First-principles data

At the r2SCAN level, Er2YbS4 (Pnma) shows a net spin moment without the 4f moments of Er (with spin-orbit coupling) of 0.07 μB per formula unit.